Simulation summary

orthorhombic Co2Ni3Si10 [Immm, No. 71]
functional: PET-OMat-S (machine-learned potential)
unit cell volume: 390.0 Å³
number of atoms in the cell: 30

NaPoSeS [F222]
functional: DFT (PBEsol)
unit cell volume: 799.6 Å³
number of atoms in the cell: 32